First-principles data

Crystal	Space group	Functional	Unit cell volume (14 atoms) [Å³]
AgAlTiSe4	I-4	HSE06	373.7